Calculated properties

- MgF2 (Pbcn), F vacancy, in the growth that favours it most: r²SCAN with HSE06 band edges formation energy at the VBM for charge state +1 -5.62 eV, formation energy at the VBM for charge state 0 1.55 eV, formation energy at the VBM for charge state -1 10.02 eV
- Sn7GeO16 (Immm), N on O's site, site 8l at 0 0.19 0.38, in the growth that favours it most: r²SCAN with HSE06 band edges (remark: further charges may be stable) formation energy at the VBM for charge state 0 2.64 eV, formation energy at the VBM for charge state -1 5.18 eV
- In2ZnSe2S2 (P1, No. 1), vacancy on the Zn sublattice (V_Zn), optimal growth conditions for forming the defect: r²SCAN+rVV10 with HSE06 band edges (remark: further charges may be stable) formation energy at the VBM for charge state +4 2.39 eV, formation energy at the VBM for charge state +3 1.88 eV, formation energy at the VBM for charge state +2 1.63 eV, formation energy at the VBM for charge state +1 2.10 eV, formation energy at the VBM for charge state 0 1.92 eV, formation energy at the VBM for charge state -1 2.56 eV
- wurtz-kesterite SnZnLi2Se4, vacancy on the Sn sublattice (V_Sn), optimal growth conditions for forming the defect: r²SCAN with HSE06 band edges formation energy at the VBM for charge state -4 11.03 eV
- YBS3O12 (C2/c, No. 15), H interstitial (H_i), optimal growth conditions for forming the defect: r²SCAN with HSE06 band edges formation energy at the VBM for charge state +1 -2.15 eV, formation energy at the VBM for charge state -1 6.32 eV
- Ba2AgSi3 (Fddd), N on Si's site, site 16f at 0.12 0.47 0.12, in the growth that favours it most: r²SCAN with HSE06 band edges formation energy at the VBM for charge state +1 2.18 eV, formation energy at the VBM for charge state 0 2.34 eV
- GaInAg2Te4 (I-4, No. 82), vacancy on the Ga sublattice (V_Ga), optimal growth conditions for forming the defect: r²SCAN+rVV10 with HSE06 band edges (remark: further charges may be stable) formation energy at the VBM for charge state +1 2.04 eV, formation energy at the VBM for charge state 0 1.93 eV, formation energy at the VBM for charge state -1 2.00 eV, formation energy at the VBM for charge state -2 2.71 eV, formation energy at the VBM for charge state -3 3.39 eV
- open-framework Si (Si24) (Cmcm, No. 63), H interstitial (H_i), optimal growth conditions for forming the defect: r²SCAN with HSE06 band edges formation energy at the VBM for charge state +1 1.38 eV, formation energy at the VBM for charge state -1 2.64 eV
- Ag2CdGeTe3Se (Cm), Se vacancy, in the growth that favours it most: r²SCAN+rVV10 with HSE06 band edges (remark: further charges may be stable) formation energy at the VBM for charge state 0 1.65 eV
- 2H-WS2 (P63/mmc, No. 194), Al interstitial (Al_i), optimal growth conditions for forming the defect: r²SCAN+rVV10 with HSE06 band edges (remark: further charges may be stable) formation energy at the VBM for charge state +3 1.96 eV, formation energy at the VBM for charge state +2 2.00 eV, formation energy at the VBM for charge state +1 2.40 eV, formation energy at the VBM for charge state 0 3.90 eV
- Ga27As26N (P1, No. 1), N-on-Ga antisite (N_Ga), Wyckoff site 1a, (x, y, z) = (0.26, 0.52, 0.93), atomic chemical potentials minimizing the defect formation energy: r²SCAN with HSE06 band edges (remark: further charges may be stable) formation energy at the VBM for charge state +1 5.22 eV, formation energy at the VBM for charge state 0 5.42 eV, formation energy at the VBM for charge state -1 6.38 eV, formation energy at the VBM for charge state -2 7.36 eV
- rutile SnO2 (P42/mnm), interstitial O, in the growth that favours it most: r²SCAN with HSE06 band edges formation energy at the VBM for charge state +2 2.72 eV, formation energy at the VBM for charge state +1 2.95 eV, formation energy at the VBM for charge state 0 3.73 eV, formation energy at the VBM for charge state -1 6.97 eV, formation energy at the VBM for charge state -2 10.19 eV
- CsBF4 (Pnma, No. 62), Cs-site Sr (Sr_Cs), optimal growth conditions for forming the defect: r²SCAN with HSE06 band edges (remark: further charges may be stable) formation energy at the VBM for charge state +1 -5.70 eV, formation energy at the VBM for charge state 0 2.87 eV, formation energy at the VBM for charge state -1 13.54 eV
- RhGeTe (Pbca, No. 61), vacancy on the Ge sublattice (V_Ge), optimal growth conditions for forming the defect: r²SCAN with HSE06 band edges formation energy at the VBM for charge state 0 2.40 eV, formation energy at the VBM for charge state -1 3.12 eV, formation energy at the VBM for charge state -2 3.97 eV, formation energy at the VBM for charge state -3 5.04 eV
- CuNa2H3 (Cmce, No. 64), native Cu interstitial (Cu_i), μ_i fixed by the host's decomposition phases: r²SCAN with HSE06 band edges formation energy at the VBM for charge state +1 0.09 eV, formation energy at the VBM for charge state 0 3.43 eV, formation energy at the VBM for charge state -1 5.41 eV
- In2AgSbTe2 (Cmc21, No. 36), Sb-site O (O_Sb), optimal growth conditions for forming the defect: r²SCAN+rVV10 with HSE06 band edges (remark: further charges may be stable) formation energy at the VBM for charge state +1 1.53 eV, formation energy at the VBM for charge state 0 1.81 eV, formation energy at the VBM for charge state -1 1.89 eV, formation energy at the VBM for charge state -2 2.82 eV, formation energy at the VBM for charge state -3 3.21 eV
- DyCsS4 (P4/nbm, No. 125), S-site F (F_S), optimal growth conditions for forming the defect: r²SCAN+rVV10 with HSE06 band edges formation energy at the VBM for charge state -1 1.73 eV
- SnZn2SiP4 (I-4, No. 82), vacancy on the Zn sublattice (V_Zn), Wyckoff position 2c at (0, 0.5, 0.25), growth conditions giving the defect its lowest formation energy: r²SCAN with HSE06 band edges (remark: further charges may be stable) formation energy at the VBM for charge state +2 1.65 eV, formation energy at the VBM for charge state +1 2.18 eV, formation energy at the VBM for charge state 0 2.84 eV, formation energy at the VBM for charge state -1 3.21 eV, formation energy at the VBM for charge state -2 3.69 eV
- triclinic NbBiO4, O-site F (F_O), 2i site, fractional coordinates 0.46, 0.17, 0.86, growth regime where this defect forms most readily: r²SCAN with HSE06 band edges (remark: further charges may be stable) formation energy at the VBM for charge state +1 -2.27 eV, formation energy at the VBM for charge state 0 1.04 eV
- SnGe3O8 (Immm, No. 71), O-site N (N_O), 4j position, fractional coordinates 0.5, 0, 0.31, at the defect's most favourable allowed chemical potentials: r²SCAN with HSE06 band edges formation energy at the VBM for charge state +1 2.74 eV, formation energy at the VBM for charge state 0 2.41 eV, formation energy at the VBM for charge state -1 4.69 eV
- CdGeN2 (I-42d, No. 122), Ge-site Sb (Sb_Ge), μ_i fixed by the host's decomposition phases: r²SCAN with HSE06 band edges (remark: further charges may be stable) formation energy at the VBM for charge state 0 1.92 eV
- BaZn2Si2O7 (Cmcm), F on O's site, site 16h at 0.13 0.31 0.54, in the growth that favours it most: r²SCAN with HSE06 band edges formation energy at the VBM for charge state +1 -2.31 eV, formation energy at the VBM for charge state -1 6.49 eV
- KDyS2 (R-3m), Pr on Dy's site, in the growth that favours it most: r²SCAN+rVV10 with HSE06 band edges formation energy at the VBM for charge state 0 0.10 eV
- ScTeO3F (Pnna, No. 52), Te-site Sb (Sb_Te), optimal growth conditions for forming the defect: r²SCAN with HSE06 band edges formation energy at the VBM for charge state +1 0.06 eV, formation energy at the VBM for charge state 0 1.32 eV, formation energy at the VBM for charge state -1 3.09 eV
- Sc2Se3O9 (P63/m, No. 176), O-site N (N_O), Wyckoff position 6h (0.13, 0.51, 0.25), at the chemical potential limit most favourable to the defect: r²SCAN with HSE06 band edges formation energy at the VBM for charge state +1 3.46 eV, formation energy at the VBM for charge state 0 4.31 eV, formation energy at the VBM for charge state -1 6.77 eV
- LiMg4Os2H13 (P63/mmc), Li on Mg's site, site 4f at 1/3 2/3 0.55, in equilibrium with the phases into which the crystal would decompose: r²SCAN with HSE06 band edges (remark: further charges may be stable) formation energy at the VBM for charge state +1 0.50 eV, formation energy at the VBM for charge state -1 3.34 eV
- InMg2PN4 (Pmn21, No. 31), Mg-site Li (Li_Mg), μ_i fixed by the host's decomposition phases: r²SCAN with HSE06 band edges (remark: further charges may be stable) formation energy at the VBM for charge state +1 2.39 eV, formation energy at the VBM for charge state 0 1.67 eV, formation energy at the VBM for charge state -1 2.61 eV
- Sc4Ba3O9 (R-3m, No. 166), native O interstitial (O_i), optimal growth conditions for forming the defect: r²SCAN with HSE06 band edges (remark: further charges may be stable) formation energy at the VBM for charge state 0 2.08 eV, formation energy at the VBM for charge state -1 3.79 eV, formation energy at the VBM for charge state -2 5.62 eV
- wurtz-stannite GaCd2AgS4, Ga-site Si (Si_Ga), optimal growth conditions for forming the defect: r²SCAN with HSE06 band edges (remark: further charges may be stable) formation energy at the VBM for charge state +1 -0.99 eV, formation energy at the VBM for charge state 0 1.20 eV
- ZnK4As2 (R-3m, No. 166), H interstitial (H_i), optimal growth conditions for forming the defect: r²SCAN+rVV10 with HSE06 band edges (remark: further charges may be stable) formation energy at the VBM for charge state +1 0.41 eV, formation energy at the VBM for charge state -1 2.30 eV
- C17H15N3O4S (P-1, No. 2), vacancy on the H sublattice (V_H), 2i site, fractional coordinates 0.18, 0.68, 0.92, in equilibrium with the competing phases the host would decompose into: r²SCAN+rVV10 with HSE06 band edges formation energy at the VBM for charge state +1 1.05 eV, formation energy at the VBM for charge state 0 1.22 eV
- inverse spinel Mg2SnO4 (Imma), Mg on Sn's site, in the growth that favours it most: r²SCAN with HSE06 band edges (remark: further charges may be stable) formation energy at the VBM for charge state 0 3.64 eV, formation energy at the VBM for charge state -1 5.22 eV, formation energy at the VBM for charge state -2 7.29 eV